| Crystal | Symmetry | Case | Functional | v_median of heat carriers along the axis of smallest κ [km/s] | Median lifetime of the phonons responsible for heat conduction along the hardest heat-flow direction [ps] |
|---|---|---|---|---|---|
| CoAgF6 | P-1, no. 2 | temperature: 300 K | r2SCAN+U+rVV10 | 1.9 | 6.3 |
| PdK2S2 | Immm, no. 71 | temperature: 300 K | r2SCAN meta-GGA | 1.7 | 8.1 |